First-principles data

WMn2B4 (space group Immm) by r²SCAN + spin-orbit coupling -> anisotropy constant K 1.85 MJ/m³, magneto-crystalline anisotropy energy E_MCA 0.34 meV per magnetic atom, anisotropy field 5.7 T, κ (magnetic hardness) 1.86, upper bound on (BH)_max 134 kJ/m³, spin-only magnetisation 0.82 T
Sr2PdO3 (space group Immm) by r2SCAN -> EFG V_zz (Sr) -0.98 ×10²¹ V/m², Sr quadrupolar asymmetry parameter η_Q 0.91, magnitude of e²qQ/h at the Sr site 7.26 MHz, highest-frequency Sr NQR line 1.12 MHz
La2Pd4AuZn3 (space group P-4m2) by r2SCAN -> average imaginary part of the interband relative permittivity (800–2500 nm) 43
TaVPd14 (space group P4/mmm) by r2SCAN -> unsigned on-site spin magnetic moment (V, w/ SOC) 1.40 μ_B